Simulation summary

MACE-MPA-0 (machine-learned potential) predicts that CaMgLa2 in P4mm, No. 99 has a bulk modulus of 25 GPa.